Calculated properties

[r2SCAN] La3NbO7 (Cmcm, orthorhombic): VB1–VB2 splitting = 0.03 eV
[r2SCAN+rVV10] CuInSiTe4 (I-4, tetragonal): VB1–VB2 splitting = 0.00 eV
[r2SCAN] gallium tantalate (Pna2_1, orthorhombic): VB1–VB2 splitting = 0.00 eV
[r2SCAN+rVV10] In4SnTe7 (Pmn2_1, orthorhombic): VB1–VB2 splitting = 0.00 eV
[r2SCAN] RaMoN3 (C2/m, monoclinic): VB1–VB2 splitting = 0.43 eV
[r2SCAN] ZnBeSi2O6 (Ibam, orthorhombic): VB1–VB2 splitting = 0.05 eV
[r2SCAN+rVV10] Rb4LuSbCl12 (P4/mmm, tetragonal): VB1–VB2 splitting = 0.01 eV
[r2SCAN] K2Li12Te7 (P-3, trigonal): VB1–VB2 splitting = 0.43 eV
[r2SCAN] sodium triborate (Pna2_1, orthorhombic): VB1–VB2 splitting = 0.00 eV
[r2SCAN] Y3TaO7 (Cmcm, orthorhombic): VB1–VB2 splitting = 0.09 eV
[r2SCAN+rVV10] C32H32N2O3 (C2, monoclinic): VB1–VB2 splitting = 0.08 eV
[r2SCAN+rVV10] Ag3InGa8Se14 (Cm, monoclinic): VB1–VB2 splitting = 0.10 eV
[r2SCAN] Li2ZrS3 (C2/m): VB1–VB2 splitting = 0.00 eV
[r2SCAN+rVV10] In2SeS2 (P-3m1): VB1–VB2 splitting = 0.07 eV
[r2SCAN+rVV10] aminopyrine (Cc, monoclinic): VB1–VB2 splitting = 0.02 eV
[r2SCAN+rVV10] Au3TaSe4 (P-43m, cubic): VB1–VB2 splitting = 0.00 eV
[r2SCAN] K3Tl2RhO6 (C2/m): VB1–VB2 splitting = 0.00 eV
[r2SCAN] NaAgZn2F6 (C2/c, monoclinic): VB1–VB2 splitting = 0.00 eV
[r2SCAN+rVV10] K3Pb2PaS6 (C2/m, monoclinic): VB1–VB2 splitting = 0.52 eV
[r2SCAN+rVV10] K2SnI2Cl2 (C2/m, monoclinic): VB1–VB2 splitting = 1.30 eV
[r2SCAN+rVV10] ordered RaTe0.75Se0.25 (Cmmm, orthorhombic): VB1–VB2 splitting = 0.00 eV
[r2SCAN] LaNdCu2O4 (P-3m1): VB1–VB2 splitting = 0.00 eV
[r2SCAN+rVV10] TlGeAsO4 (P21/m): VB1–VB2 splitting = 0.00 eV
[r2SCAN] Be2Ge2AsP3 (C2): VB1–VB2 splitting = 0.02 eV